NaLaTiO4 (P4/nmm); hybrid DFT (HSE06); unit-cell volume: 184.2 Å³; number of formula units Z: 2
InSe (Pnnm); DFT-PBEsol; unit-cell volume: 204.3 Å³; number of atoms in the cell: 8; volume per atom: 25.54 Å³
HfCrGe (I4/mmm); DFT (r2SCAN); unit-cell volume (12 atoms): 201.6 Å³
Hg2Cd2SSeTe2 (Cmm2); PET-OMAD-S (machine-learned potential); unit-cell volume: 486.9 Å³; number of formula units Z: 2
AgNbO3 (R3c); SevenNet-l3i5 (machine-learned potential); unit-cell volume (hexagonal axes): 386.3 Å³; number of atoms in the cell: 30
CaAg2 (C2/c); DFT (r2SCAN); unit-cell volume: 277.0 Å³; number of atoms in the cell: 12; volume per atom: 23.09 Å³
Sn3TlY12 (P4/mmm); SevenNet-0 (machine-learned potential); unit-cell volume (Z = 1): 458.7 Å³; volume per atom: 28.67 Å³
Sn4PdNi3Zr4 (P-43m); DFT-PBE; unit-cell volume (Z = 1): 240.0 Å³